Computed values

With r2SCAN, we obtain for the (10-13) facet of Ta5Nb2 (P6/mmm) a surface energy of 2.53 J/m².